Calculated properties

* MgRhSb (No. 62): DFT (r2SCAN) N(EF) 0.54 per eV per atom
* Hf5CN4 (I4/m): DFT (r2SCAN) current spin polarization P (majority minus minority) 0.00 %, smallest principal plasma frequency 7.12 eV, ħω_p (largest principal component) 7.96 eV, resistivity–mean free path product 8.9 10⁻¹⁶ Ω m², product of bulk resistivity and mean free path along the most favourable axis 8.0 10⁻¹⁶ Ω m², resistivity times electron mean free path along the axis where the product is largest 9.3 10⁻¹⁶ Ω m²
* beta-SnS (Cmcm), (131) surface, ending in Sn over S: r²SCAN+rVV10 γ_surf 0.36 J/m^2
* NaTlTcBr6 (P-31c): r²SCAN+rVV10 enthalpy of formation -0.91 eV/atom
* AgIn4AlTe8 (No. 111): DFT (LDA) enthalpy of formation -0.27 eV/atom
* zinc blende CdTe (No. 216), As_Te center, under the most favorable growth conditions for the defect: r²SCAN+rVV10 with HSE06 band edges (remark: further charges may be stable) formation energy with the Fermi level at midgap 0.45 eV
* a-Zr–Ti–Si–P (51 at.% Zr, 16 at.% Ti, 28 at.% Si and 5 at.% P): DFT (r2SCAN) (remark: a learned potential made the glass) harmonic lattice specific heat CV at 100 K 0.212 J g⁻¹ K⁻¹, harmonic lattice specific heat CV at 150 K 0.284 J g⁻¹ K⁻¹, harmonic lattice specific heat CV at 200 K 0.322 J g⁻¹ K⁻¹, harmonic lattice specific heat CV at 250 K 0.344 J g⁻¹ K⁻¹, harmonic lattice specific heat CV at room temperature 0.358 J g⁻¹ K⁻¹, harmonic lattice specific heat CV at 400 K 0.372 J g⁻¹ K⁻¹
* LaCr3As3 (Pnma): r²SCAN+rVV10 net magnetic moment μ 0.00 μB/atom
* Rb2BaNb2O7 (No. 12): DFT (r2SCAN) r2SCAN gap without SOC 2.18 eV
* Pt2NiAl3 (No. 115): hybrid DFT (HSE06) computed bandgap energy 0.00 eV
* Ga (No. 63): DFT (r2SCAN) shear modulus μ 19.9 GPa, E 53.9 GPa, Poisson coefficient 0.36, crystal density 6.38 g/cc, bulk modulus under hydrostatic loading 61.7 GPa, universal anisotropy index (5G_V/GR + KV/KR − 6) 3.9; vs observed: Ga (Cmce): shear modulus = 37.4 GPa; Ga (complex, Cmce): density = 5.91 g/cm³ (298 K); Ga (phase not stated): Young's modulus = 92.6 GPa (90 K); Ga (pseudotetragonal, Cmce): Poisson's ratio = 0.235 (273 K), bulk modulus = 56.9 GPa (273 K)
* BiSn5Te4 (No. 139): r²SCAN+rVV10 free-carrier plasma frequency 3.33 eV, √⟨v_F²⟩ 8.17 ×10⁵ m/s, product of electrical resistivity ρ and carrier mean free path λ 38.3 ×10⁻¹⁶ Ω m², minimum plasma frequency 2.62 eV, highest plasma frequency ωp in any direction 3.64 eV, resistivity scaling figure of merit ρλ for the best axis 33.2 ×10⁻¹⁶ Ω m²
* InCu2Bi (No. 59): DFT (PBEsol) volume per atom 19.4 Å³ per atom
* Ag2TaSbO6 (No. 31): r²SCAN+rVV10 crystal density 7.48 g/cc, decomposition energy (negative if stable) 29 meV atom⁻¹, atomization energy per atom 5.16 eV/atom
* melt-quenched amorphous TaSiAlOx (Ta:Si:Al = 71:24:5): r²SCAN+rVV10 (remark: a learned potential made the glass; this method failed its lab check; its conductivities tend to be low) κAF at 100 K 0.309 W m-1 K-1, κAF at 150 K 0.412 W m-1 K-1, κAF at 200 K 0.486 W m-1 K-1, κAF at 250 K 0.541 W m-1 K-1, κAF at 400 K 0.644 W m-1 K-1, κAF at 500 K 0.681 W m-1 K-1
* RbAuBr2 (No. 166): r²SCAN+rVV10 effective mass of holes in the a–b plane 7.3 mₑ, hole effective mass along the c axis 1.2 mₑ
* SrIn2Te2Se2 (No. 66): hybrid DFT (HSE06) computed Eg (direct) 2.57 eV, computed energy gap including spin-orbit interaction 2.06 eV, computed spin-orbit-corrected direct band-gap energy 2.45 eV
* RhIrZn6 (Pmm2): DFT (r2SCAN) 11 component of the elastic stiffness tensor in Voigt notation 265 GPa, 12 component of the elastic stiffness tensor in Voigt notation 95.6 GPa, 13 component of the elastic stiffness tensor in Voigt notation 113 GPa, 22 component of the elastic stiffness tensor in Voigt notation 262 GPa, 23 component of the elastic stiffness tensor in Voigt notation 102 GPa, 33 component of the elastic stiffness tensor in Voigt notation 208 GPa
* LiTb5Sn3 (No. 193): DFT (r2SCAN) minimum Tb–Sn interatomic distance 3.09 Å, minimum Li–Tb interatomic distance 3.23 Å, shortest Tb–Tb distance 3.25 Å
* melt-quenched amorphous AlNO (atomic ratio Al:N:O = 42.9:14.3:42.9), F_O center, mean across sites: hybrid DFT (HSE06) (remark: this method missed its lab check in oxides; a learned potential made the glass; only 1 of 6 sites gave a value) E_vert(-1→0) referenced to the valence band maximum 1.91 eV, vertical charge transition level below the CBM, charge -1 to 0 2.05 eV
* Sr8AgIn2 (No. 12): DFT (r2SCAN) 44 component of the elastic stiffness tensor in Voigt notation 16.4 GPa, 55 component of the elastic stiffness tensor in Voigt notation 7.4 GPa, 66 component of the elastic stiffness tensor in Voigt notation 16.4 GPa, 15 component of the elastic stiffness tensor in Voigt notation -3.0 GPa, 25 component of the elastic stiffness tensor in Voigt notation 0.7 GPa, 35 component of the elastic stiffness tensor in Voigt notation -2.4 GPa
* NH4N5 (No. 54): r²SCAN+rVV10 E_above_hull 213 meV atom⁻¹, atomization energy per atom 3.81 eV/atom, crystal density 1.63 g/cc; vs observed: NH4N5 (solid): density = 1.486 g/cm³
* Mn2Ni(001) slab (No. 62): DFT (r2SCAN) γ_surf 2.01 J/m^2
* C8H8CuN2O6 (P21/c): r²SCAN+rVV10 E_above_hull 252 meV atom⁻¹, atomization energy per atom 4.91 eV/atom, crystal density 1.99 g/cc
* LaZnSn (No. 187): DFT (r2SCAN) unscreened Drude plasma energy 2.43 eV, smallest principal value of unscreened ħω_p 1.31 eV, lowest bulk plasmon energy 12.66 eV, percentage of solar radiation absorbed by an opaque slab 50 %, luminous transmittance of a 10 nm thick film 28 %, width of the hyperbolic region 0.10 eV
* La2Ni2Al (No. 71): DFT (r2SCAN) imaginary part of the interband dielectric function at 3 eV 14, imaginary part of the interband dielectric function at 5 eV 5.1
* VMnFe4 (No. 216), keeping the VMoFe4 lattice: BEEF-vdW (remark: doubtful) net magnetic moment μ 1.71 μB/atom
* CaZr4Ru5 (P4/mmm): DFT (r2SCAN) product of resistivity and electron mean free path along the least favourable axis 25.4 ×10⁻¹⁶ Ω m²
* PrAlH6 (No. 166): DFT (r2SCAN) (remark: 4f levels left out) computed bandgap energy 2.50 eV
* Rb3KNa2Br6 (C2/m): r²SCAN+rVV10 hole mass 4° off the c-axis 3.3 mₑ, hole effective mass along b 4.0 mₑ, hole effective mass at 4° from the a* axis 4.6 mₑ
* KZn4P3 (R-3m): DFT (r2SCAN) E_above_hull 0.0 meV atom⁻¹, atomization energy per atom 2.52 eV/atom, crystal density 4.10 g/cc
* Tl3Ce3FeSe8 (No. 166): r²SCAN+rVV10 Tl 6s electron count per atom (filled states) 1.9, thallium 6s band centre (filled states only, Fermi level at zero) -4.71 eV, Tl 6p electron count per atom (filled states) 0.9, Ce 5d electron count per atom (filled states) 1.9